Within r2SCAN+SOC, Ti2Ir (I4/mcm) is found to have a cell volume of 203.1 Å³ and a number of atoms in the cell of 12.

AlBN₂ (Cm, monoclinic) was studied in PW91, where its cell volume equals 142.4 Å³ and its number of formula units Z equals 4.

Within revPBE, PbHgO2 (Pmma) (remark: doubtful: it relaxed to a cell whose proportions differ from the given one's by over 8%) is found to have a unit cell volume (Z = 2) of 135.7 Å³.

NbAsSe (Immm, orthorhombic) was studied in TM, where its volume of the conventional unit cell (12 atoms) equals 222.4 Å³.

Sr₂TiPbO₆ (Fm-3m, cubic) was studied in DFT-r2SCAN, where its cell volume (Z = 4) equals 536.5 Å³.

Within r2SCAN+U, ZnMnSi₂O₆ (C2/c, monoclinic) is found to have a cell volume V (40 atoms) of 461.6 Å³ and a volume per atom of 11.54 Å³.

Within SevenNet-0 (machine-learned potential), Pb₂ZnTe₃ (P-3m1, trigonal) is found to have a unit cell volume of 187.3 Å³ and a number of formula units Z of 1.

YAuIn (P-62m, hexagonal) was studied in DFT-HSE06, where its volume of the unit cell equals 205.8 Å³ and its number of formula units Z equals 3.

Sn4S3Te (C2/m) was studied in DFT (LDA), where its cell volume equals 402.2 Å³ and its number of atoms in the cell equals 16.

VMoO₅ (I4mm, tetragonal) was studied in CHGNet 0.3.0 (machine-learned potential), where its volume of the unit cell (Z = 2) equals 242.4 Å³.

Within DFT-r2SCAN, LuTe (P-6m2, hexagonal) is found to have a cell volume of 55.27 Å³ and a number of atoms in the cell of 2.

TiNb2Pt (Ama2) was studied in DFT-PBEsol, where its conventional cell volume equals 262.7 Å³ and its number of formula units Z equals 4.

Within r2SCAN+rVV10, GeTe (P6₃mc, hexagonal) is found to have a unit cell volume (Z = 2) of 149.5 Å³.

In₁₂Se₃S (R-3m, rhombohedral) was studied in PET-OMat-S (machine-learned potential), where its conventional cell volume (hexagonal axes) equals 1342 Å³ and its number of atoms in the cell equals 48.

Cd3Mg2Te5 (I-4m2) was studied in DFT-PBEsol, where its unit cell volume equals 677.6 Å³, its number of formula units Z equals 2 and its volume per atom equals 33.88 Å³.

Within DFT-r2SCAN, In3VO7 (R3m) is found to have a volume of the conventional unit cell (hexagonal axes) of 489.2 Å³ and a number of formula units Z of 3.

Within DFT-PBEsol, W3Ge4 (I4/mmm) is found to have a unit cell volume of 209.4 Å³ and a number of formula units Z of 2.

Within r2SCAN+rVV10, vacancy-ordered double perovskite Cs2HfBr6 (Fm-3m) is found to have a volume of the conventional unit cell (36 atoms) of 1247 Å³.

CdZnSe₂ (P-4m2, tetragonal) was studied in DFT-PBE, where its conventional cell volume (4 atoms) equals 105.6 Å³.

tetragonal SrTiO₃ (I4/mcm, tetragonal) was studied in DFT-PBEsol, where its cell volume equals 236.1 Å³ and its number of atoms in the cell equals 20.

B-V₂O₅ was studied in DFT (LDA), where its unit cell volume (Z = 4) equals 273.0 Å³.

SrPtSb₂ (Cmmm, orthorhombic) was studied in HISS, where its volume of the unit cell (8 atoms) equals 221.5 Å³.

Within DFT-PBE, W2Ta (P-3m1) is found to have a volume of the conventional unit cell (Z = 1) of 49.75 Å³ and a volume per atom of 16.58 Å³.

Within DFT-r2SCAN, Co3Sn5Ge (C2/m) is found to have a cell volume V (Z = 4) of 742.3 Å³.

Within HISS, IrPt (I4₁/amd, tetragonal) is found to have a unit cell volume (Z = 4) of 114.8 Å³.

half-Heusler LiAlSi was studied in MS2, where its cell volume (12 atoms) equals 206.0 Å³ and its volume per atom equals 17.17 Å³.

HfTaTiO₆ (Imm2, orthorhombic) was studied in DFT-PBE, where its cell volume (18 atoms) equals 186.9 Å³.

NaSmP₂S₆ (P2₁/c, monoclinic) was studied in BEEF-vdW, where its unit cell volume equals 920.0 Å³ and its number of formula units Z equals 4.

Sn₃HgPb₂S₆ (P-31m, trigonal) was studied in DFT (LDA), where its volume of the unit cell equals 285.2 Å³, its number of atoms in the cell equals 12 and its volume per atom equals 23.76 Å³.

IrCu₂Al (I4/mmm, tetragonal) was studied in DFT-r2SCAN, where its conventional cell volume equals 102.2 Å³ and its number of atoms in the cell equals 8.

Within SevenNet-l3i5 (machine-learned potential), Sr₄NbSb₃O₁₄ (Cm, monoclinic) is found to have a cell volume (Z = 2) of 640.6 Å³ and a volume per atom of 14.56 Å³.

Au₃Br₂ (Cmcm, orthorhombic) was studied in r2SCAN+D4, where its unit cell volume equals 1055 Å³ and its number of atoms in the cell equals 40.